{"formula": "HfZrTa2N6", "sg": "Amm2", "xc": "r2SCAN", "net moment [μB/formula unit]": 0.00}